{"formula": "monoclinic Ba₂Ca₂SiGeO₈", "sg": "Pm, No. 6", "xc": "GAM", "volume of the conventional unit cell [Å³]": 229.7, "number of formula units Z": 1}
{"formula": "trigonal Ni₉AlSi₂", "sg": "P3̄m1, No. 164", "xc": "DFT (r2SCAN)", "volume of the conventional unit cell (12 atoms) [Å³]": 126.8, "volume per atom [Å³]": 10.57}